orthorhombic HoCrO₃ was studied in r²SCAN+U (remark: 4f moments left out), where its total spin moment per formula unit equals 0.00 μB.

ThSiO4 [I41/a] was studied in r2SCAN, where its total spin moment per formula unit equals 0.00 μB.